Computed values

Within r²SCAN with HSE06 band edges, an O self-interstitial (O_i) in LiNbO3-type magnesium titanate in R3c (defect formation energy minimized over growth conditions) (remark: further charges may be stable) is found to have a formation energy (EF = Eg/2) of 3.45 eV.